Formula; Space group; Case; Theory; VBM depth below vacuum (semi-local functional) [eV]; CBM depth below vacuum (semi-local functional) [eV]
SnAs2O7; C2/c; (010) face; r2SCAN+rVV10; 8.61; 5.14
ZrP2S6; P42/m; (100) face; r2SCAN+rVV10; 6.27; 4.38